Calculated properties

Calculations on tetragonal WMnPt6 (P4/mmm) with r2SCAN yield a volume of the conventional unit cell of 121.5 Å³, a number of formula units Z of 1 and a volume per atom of 15.19 Å³.
Calculations on W2Ta (I4/mmm) with PBE yield a volume of the conventional unit cell of 99.64 Å³ and a number of atoms in the cell of 6.
Calculations on half-Heusler ZrIrAs with r2SCAN yield a volume of the conventional unit cell (12 atoms) of 229.6 Å³.
With r2SCAN, we obtain for ZrV (P4/nmm) a volume of the conventional unit cell of 76.72 Å³, a number of formula units Z of 2 and a volume per atom of 19.18 Å³.
With r²SCAN+rVV10, we obtain for rhombohedral Re3SiAs6 (R-3m) a volume of the conventional unit cell (hexagonal axes, Z = 6) of 988.2 Å³.
With PBEsol, we obtain for wurtzite CdS (P63mc) a volume of the conventional unit cell of 99.33 Å³ and a number of formula units Z of 2.
Calculations on rhombohedral In2N (R-3m) with vdW-DF-cx yield a volume of the conventional unit cell (hexagonal axes, Z = 6) of 317.7 Å³.
Calculations on cubic cobalt metal (Fd-3m) with PET-OMat-S (machine-learned potential) yield a volume of the conventional unit cell (24 atoms) of 273.6 Å³ and a volume per atom of 11.40 Å³.
With r²SCAN+U, we obtain for trigonal TlCdUCl6 (P-31c) a volume of the conventional unit cell (Z = 2) of 591.3 Å³.
Calculations on Zr2SeS (Imma) with HSE06 yield a volume of the conventional unit cell of 305.1 Å³, a number of formula units Z of 4 and a volume per atom of 19.07 Å³.
Calculations on cubic TaMnFe2 (Fm-3m) with r2SCAN yield a volume of the conventional unit cell of 208.6 Å³, a number of formula units Z of 4 and a volume per atom of 13.04 Å³.
Calculations on Sn2HfRuO6 (P4/mmm) with PBEsol yield a volume of the conventional unit cell (Z = 1) of 128.2 Å³.
With r²SCAN+D3(BJ)-ATM, we obtain for monoclinic KNaTeBr2Cl4 (C2) a volume of the conventional unit cell of 574.3 Å³ and a number of formula units Z of 2.
With r²SCAN+rVV10, we obtain for cubic NaMgLaAg (F-43m) a volume of the conventional unit cell (Z = 4) of 423.6 Å³ and a volume per atom of 26.48 Å³.
With r²SCAN+D3(BJ), we obtain for rhombohedral Sc2GeO4 (R-3m) a volume of the conventional unit cell (hexagonal axes, 21 atoms) of 298.6 Å³ and a volume per atom of 14.22 Å³.
With rev-vdW-DF2, we obtain for monoclinic InBN2 (C2/m) a volume of the conventional unit cell of 178.9 Å³, a number of formula units Z of 4 and a volume per atom of 11.18 Å³.